Simulation summary

## metaboric acid (HBO₂) (R3)
r2SCAN meta-GGA results
volume of the conventional unit cell (hexagonal axes): 266.4 Å³
number of formula units Z: 9

## Hf2TiC3 (P-3m1)
r2SCAN meta-GGA results
cell volume (Z = 1): 70.50 Å³

## actinium tin telluride Ac₅SnTe₄ (I4/m)
r2SCAN meta-GGA results
cell volume V (20 atoms): 768.8 Å³
volume per atom: 38.44 Å³

## titanium platinum selenide TiPt₂Se₆ (P-3m1)
GFN1-xTB (tight binding) results
conventional cell volume: 168.3 Å³
number of formula units Z: 1
volume per atom: 18.70 Å³

## indium rhodium titanium oxide InRhTiO₅ (P-1)
r2SCAN meta-GGA results
unit cell volume: 181.9 Å³
number of atoms in the cell: 16

## zirconium titanate (ZrTiO₄) (Pmmn)
r2SCAN meta-GGA results
volume of the conventional unit cell (12 atoms): 126.9 Å³

## spinel CdRh₂O₄
r2SCAN meta-GGA results
unit cell volume (56 atoms): 680.4 Å³
volume per atom: 12.15 Å³

## Ga₃AsP₂ (Cmc2₁)
DFT (PBEsol) results
unit cell volume (Z = 4): 500.9 Å³
volume per atom: 20.87 Å³